a-Ge–Si–Te–Se (25 at.% Ge, 6 at.% Si, 41 at.% Te and 28 at.% Se) was studied in r2SCAN+rVV10 (remark: a learned potential made the glass; this method failed its lab check; its conductivities tend to be low), where its Allen–Feldman thermal conductivity κAF at T = 600 K equals 0.127 W/m-K. Within r2SCAN+rVV10, amorphous hafnium aluminum tantalum oxide (Al/(Hf+Al+Ta) = 0.29, Ta/(Hf+Al+Ta) = 0.25) (remark: a learned potential made the glass; this method failed its lab check; its conductivities tend to be low) is found to have an Allen–Feldman thermal conductivity κAF at T = 600 K of 0.966 W/m-K. Within r2SCAN+rVV10, amorphous tin indium tungsten oxide (In/(Sn+In+W) = 0.2, W/(Sn+In+W) = 0.2) (remark: a learned potential made the glass; this method failed its lab check; its conductivities tend to be low) is found to have an Allen–Feldman thermal conductivity κAF at T = 100 K of 0.383 W/m-K, an Allen–Feldman thermal conductivity κAF at T = 150 K of 0.508 W/m-K, an Allen–Feldman thermal conductivity κAF at T = 200 K of 0.595 W/m-K, an Allen–Feldman thermal conductivity κAF at T = 250 K of 0.656 W/m-K, an Allen–Feldman thermal conductivity κAF at T = 400 K of 0.754 W/m-K and an Allen–Feldman thermal conductivity κAF at T = 500 K of 0.785 W/m-K. amorphous In46Ga27Zn27 oxide was studied in r2SCAN+rVV10 (remark: a learned potential made the glass; this method failed its lab check; its conductivities tend to be low), where its Allen–Feldman thermal conductivity κAF at T = 600 K equals 0.890 W/m-K. amorphous titanium niobium tantalum oxide (Nb/(Ti+Nb+Ta) = 0.36, Ta/(Ti+Nb+Ta) = 0.21) was studied in r2SCAN+rVV10 (remark: a learned potential made the glass; this method failed its lab check; its conductivities tend to be low), where its Allen–Feldman thermal conductivity κAF at T = 600 K equals 1.05 W/m-K. a-AlCaSiON (28 at.% Al, 8.5 at.% Ca, 5.9 at.% Si, 47.8 at.% O and 9.8 at.% N) was studied in r2SCAN+rVV10 (remark: a learned potential made the glass; this method failed its lab check; its conductivities tend to be low), where its Allen–Feldman thermal conductivity κAF at T = 100 K equals 0.503 W/m-K, its Allen–Feldman thermal conductivity κAF at T = 150 K equals 0.757 W/m-K, its Allen–Feldman thermal conductivity κAF at T = 200 K equals 0.940 W/m-K, its Allen–Feldman thermal conductivity κAF at T = 250 K equals 1.07 W/m-K, its Allen–Feldman thermal conductivity κAF at T = 400 K equals 1.29 W/m-K and its Allen–Feldman thermal conductivity κAF at T = 500 K equals 1.36 W/m-K. amorphous indium hafnium zinc gallium oxide (Hf/(In+Hf+Zn+Ga) = 0.24, Zn/(In+Hf+Zn+Ga) = 0.12, Ga/(In+Hf+Zn+Ga) = 0.07) was studied in r2SCAN+rVV10 (remark: a learned potential made the glass; this method failed its lab check; its conductivities tend to be low), where its Allen–Feldman thermal conductivity κAF at T = 100 K equals 0.440 W/m-K, its Allen–Feldman thermal conductivity κAF at T = 150 K equals 0.587 W/m-K, its Allen–Feldman thermal conductivity κAF at T = 200 K equals 0.691 W/m-K, its Allen–Feldman thermal conductivity κAF at T = 250 K equals 0.763 W/m-K, its Allen–Feldman thermal conductivity κAF at T = 400 K equals 0.874 W/m-K and its Allen–Feldman thermal conductivity κAF at T = 500 K equals 0.906 W/m-K. Within r2SCAN+rVV10, a-In-Zn-Sn-O (cation ratio In:Zn:Sn = 61:30:9) (remark: a learned potential made the glass; this method failed its lab check; its conductivities tend to be low) is found to have an Allen–Feldman thermal conductivity κAF at T = 100 K of 0.461 W/m-K, an Allen–Feldman thermal conductivity κAF at T = 150 K of 0.601 W/m-K, an Allen–Feldman thermal conductivity κAF at T = 200 K of 0.696 W/m-K, an Allen–Feldman thermal conductivity κAF at T = 250 K of 0.760 W/m-K, an Allen–Feldman thermal conductivity κAF at T = 400 K of 0.855 W/m-K and an Allen–Feldman thermal conductivity κAF at T = 500 K of 0.883 W/m-K. amorphous Ge31Te37Se32 was studied in r2SCAN+rVV10 (remark: a learned potential made the glass; this method failed its lab check; its conductivities tend to be low), where its Allen–Feldman thermal conductivity κAF at T = 600 K equals 0.133 W/m-K. amorphous tantalum bismuth titanium oxide (Bi/(Ta+Bi+Ti) = 0.34, Ti/(Ta+Bi+Ti) = 0.16) was studied in r2SCAN+rVV10 (remark: a learned potential made the glass; this method failed its lab check; its conductivities tend to be low), where its Allen–Feldman thermal conductivity κAF at T = 600 K equals 0.771 W/m-K. Within r2SCAN+rVV10, amorphous silicon titanium niobium oxide (Ti/(Si+Ti+Nb) = 0.31, Nb/(Si+Ti+Nb) = 0.3) (remark: a learned potential made the glass; this method failed its lab check; its conductivities tend to be low) is found to have an Allen–Feldman thermal conductivity κAF at T = 100 K of 0.426 W/m-K, an Allen–Feldman thermal conductivity κAF at T = 150 K of 0.578 W/m-K, an Allen–Feldman thermal conductivity κAF at T = 200 K of 0.685 W/m-K, an Allen–Feldman thermal conductivity κAF at T = 250 K of 0.764 W/m-K, an Allen–Feldman thermal conductivity κAF at T = 400 K of 0.905 W/m-K and an Allen–Feldman thermal conductivity κAF at T = 500 K of 0.955 W/m-K. a-Si–Sb–Te (37 at.% Si, 20 at.% Sb and 43 at.% Te) was studied in r2SCAN+rVV10 (remark: a learned potential made the glass; this method failed its lab check; its conductivities tend to be low), where its Allen–Feldman thermal conductivity κAF at T = 600 K equals 0.130 W/m-K.